Calculated properties

| Crystal | Symmetry | Theory | Result |
|---|---|---|---|
| Zn2SeCl2 | P-3m1 | r2SCAN+D3(BJ) | cell volume V (5 atoms) 100.9 Å³; volume per atom 20.19 Å³ |
| ordered Mo0.375W0.625 | C2 | SevenNet-l3i5 (machine-learned potential) | conventional cell volume 257.7 Å³; number of atoms in the cell 16 |
| Li2ZrF6 | P-31m | DFT (PBEsol) | unit-cell volume (9 atoms) 99.54 Å³ |
| BaSrAg2O4 | I4/mmm | r2SCAN meta-GGA | conventional cell volume 253.6 Å³; number of atoms in the cell 16; volume per atom 15.85 Å³ |
| PuMoF6 | C2/m | r2SCAN+U | cell volume V (16 atoms) 222.7 Å³ |
| Ti2CoPtSi2 | R3m | DFT (PBEsol) | volume of the conventional unit cell (hexagonal axes, 18 atoms) 280.8 Å³ |
| K2HfO3 | Immm | r2SCAN meta-GGA | conventional cell volume 176.4 Å³; number of formula units Z 2 |
| In3GaAlN5 | R3m | PBEsol0+SOC | cell volume V (hexagonal axes) 399.0 Å³; number of formula units Z 3 |
| Sr2Pt3ZnGe4 | P-4m2 | MS1 | unit cell volume (10 atoms) 195.2 Å³; volume per atom 19.52 Å³ |
| Na2LaTcO6 | P21 | r2SCAN meta-GGA | volume of the unit cell 259.8 Å³; number of atoms in the cell 20; volume per atom 12.99 Å³ |
| wurtzite MgS | P63mc | r2SCAN meta-GGA | cell volume (Z = 2) 90.72 Å³ |
| Ge6SSe3Te2 | Pmm2 | DFT-LDA | conventional cell volume 271.2 Å³; number of atoms in the cell 12 |
| CaSi2Al2 | P4/nmm | DFT (PBEsol) | volume of the unit cell (10 atoms) 195.8 Å³ |
| BaSr3Au4Sb4 | C2/m | DFT (PBEsol) | volume of the conventional unit cell 671.2 Å³; number of atoms in the cell 24 |
| Cs2SeO3 | Pnma | r2SCAN meta-GGA | unit cell volume (Z = 4) 601.4 Å³ |
| Rb2MgO2 | Ibam | r2SCAN+rVV10 | volume of the unit cell (Z = 4) 371.4 Å³ |
| Li4AuNI2 | Immm | rev-vdW-DF2 | unit-cell volume 342.9 Å³; number of formula units Z 2; volume per atom 21.43 Å³ |
| PbSn2HgS4 | Cmmm | PET-MAD-S 1.6 (machine-learned potential) | conventional cell volume (Z = 2) 387.5 Å³ |
| FeNiCdPb | P4mm | DFT (PBEsol) | conventional cell volume (4 atoms) 65.31 Å³ |
| FeCu2Al4 | R-3m | DFT (PBEsol) | cell volume (hexagonal axes, 21 atoms) 284.4 Å³; volume per atom 13.54 Å³ |
| CrVSe2Cl2 | Pmm2 | r2SCAN+rVV10 | conventional cell volume 129.4 Å³; number of formula units Z 1 |
| Hf8Fe4B | Fd-3m | r2SCAN meta-GGA | conventional cell volume (Z = 8) 1829 Å³; volume per atom 17.59 Å³ |
| ZrCl4 | P2/c | LAK | volume of the unit cell (10 atoms) 277.5 Å³; volume per atom 27.75 Å³ |
| antiperovskite SnY3C | - | r2SCAN meta-GGA | unit cell volume (Z = 1) 116.7 Å³ |
| Pr2RuO5 | P4/n | r2SCAN meta-GGA | volume of the unit cell (32 atoms) 454.7 Å³; volume per atom 14.21 Å³ |
| KCa(OH)3 | R3c | r2SCAN+rVV10 | volume of the conventional unit cell (hexagonal axes) 584.2 Å³; number of atoms in the cell 48 |
| Na2CrOCl5 | Cm | PET-OMat-S (machine-learned potential) | conventional cell volume (18 atoms) 467.5 Å³ |
| KWF7 | Fmm2 | r2SCAN meta-GGA | volume of the unit cell (36 atoms) 715.3 Å³ |
| Cs2NaIrF6 | Fm-3m | DFT (PBEsol) | unit cell volume (40 atoms) 662.7 Å³ |
| BaCdO2 | P3121 | DFT-LDA | unit-cell volume 223.8 Å³; number of atoms in the cell 12 |
| Ge2SnS3 | P-3m1 | DFT-LDA | cell volume V 122.9 Å³; number of formula units Z 1; volume per atom 20.48 Å³ |
| Co3Cu2H3 | I4/mmm | r2SCAN meta-GGA | unit cell volume 126.7 Å³; number of formula units Z 2 |